Computed values

* lime (calcium oxide): MACE-MPA-0+D3(BJ) (machine-learned potential) unit-cell volume 109.6 Å³, number of atoms in the cell 8
* Cu2P (space group Fm-3m): HISS unit-cell volume (12 atoms) 163.7 Å³
* ZrWSi2 (space group Pmmm): PBE unit-cell volume 64.88 Å³, number of atoms in the cell 4, volume per atom 16.22 Å³
* CoPt8 (space group I4/mmm): r²SCAN volume of the conventional unit cell (18 atoms) 268.9 Å³, volume per atom 14.94 Å³
* B2 RuTi (space group Pm-3m): PET-OMat-S (machine-learned potential) unit cell volume 29.24 Å³, number of formula units Z 1
* CoNi2Si6 (space group P-3m1): GFN1-xTB (tight binding) volume of the unit cell 129.8 Å³, number of atoms in the cell 9
* Cd6FNSiSn (space group F-43m): vdW-DF3-opt1 cell volume 791.7 Å³, number of formula units Z 4
* Bi2Mg2Ra (space group P-3m1): r2SCAN+rVV10 unit cell volume (5 atoms) 175.8 Å³
* Mg4PbSe3Te2 (space group Cm): PET-MAD-S 1.6 (machine-learned potential) cell volume 620.4 Å³, number of atoms in the cell 20, volume per atom 31.02 Å³
* AuCu3-type Ge3U: r2SCAN+rVV10 cell volume (Z = 1) 74.68 Å³, volume per atom 18.67 Å³
* Ba2BiCa2SbSe (space group I4mm): PET-MAD-S 1.6 (machine-learned potential) unit cell volume (Z = 2) 530.8 Å³
* InOS2Sb (space group Pnma): r2SCAN+rVV10 volume of the conventional unit cell (Z = 4) 432.2 Å³
* CsFH2Na2 (space group Immm): LDA volume of the conventional unit cell (12 atoms) 204.9 Å³
* Zr4CoAg (space group P4/mmm): PET-OMat-S (machine-learned potential) conventional cell volume 119.5 Å³, number of atoms in the cell 6
* Ge2SnV (space group Pmm2): PBEsol unit cell volume (4 atoms) 89.54 Å³
* TiNiSi2 (space group P4/mmm): PBEsol cell volume (4 atoms) 49.92 Å³, volume per atom 12.48 Å³
* KRbS (space group Pnma): r²SCAN conventional cell volume (Z = 4) 390.0 Å³, volume per atom 32.50 Å³
* Cl6CsInZn (space group P312): PET-OMat-S (machine-learned potential) unit cell volume (9 atoms) 297.5 Å³, volume per atom 33.06 Å³
* Hf2N2Zr (space group C2/m): rev-vdW-DF2 volume of the conventional unit cell (10 atoms) 141.0 Å³
* niobium monohydride (space group I4/mmm): PBEsol unit cell volume (Z = 2) 39.34 Å³, volume per atom 9.834 Å³
* GaAlN2 (space group Pm): PET-MAD-S 1.6 (machine-learned potential) unit cell volume 174.3 Å³, number of formula units Z 4
* Cd3Hg2Se2Te3 (space group R3m): BEEF-vdW volume of the conventional unit cell (hexagonal axes) 1048 Å³, number of formula units Z 3, volume per atom 34.92 Å³
* As5GaIn4 (space group Cm): PET-MAD-S 1.6+D3(BJ) (machine-learned potential) volume of the unit cell 538.0 Å³, number of formula units Z 2
* GaZr5 (space group Cmmm): r²SCAN conventional cell volume 258.2 Å³, number of atoms in the cell 12
* BBaCuSe3 (space group P21): HSE06 unit cell volume (Z = 2) 315.1 Å³
* CuLu5Pb3 (space group P63/mcm): r²SCAN unit cell volume 450.5 Å³, number of formula units Z 2
* Ta2MnRu (space group Fm-3m): rMS-RPBEl unit-cell volume (16 atoms) 238.4 Å³
* BaLa2Zn3 (space group P4/mmm): PET-MAD-S 1.6 (machine-learned potential) unit cell volume (Z = 1) 170.7 Å³
* BrCl5Cs2Pu (space group Cm): PBEsol volume of the unit cell 583.0 Å³, number of atoms in the cell 18, volume per atom 32.39 Å³
* Ag2CoO2Se2Sr2 (space group I4/mmm): HSE06 cell volume V 331.1 Å³, number of atoms in the cell 18
* Cd5S4Se (space group R3m): PW91 unit cell volume (hexagonal axes) 788.7 Å³, number of formula units Z 3
* Ga2Hf2Pt (space group C2/m): r²SCAN volume of the conventional unit cell 357.1 Å³, number of atoms in the cell 20, volume per atom 17.85 Å³